DFT results

Compound & Space group & Theory & Volume per atom [Å³/atom] \\
\hline
magnesium chloride diammoniate (Mg(NH3)2Cl2) & C2/m & r²SCAN+rVV10 & 11.0 \\
ZrY4N5 & I4/m & r²SCAN & 14.0 \\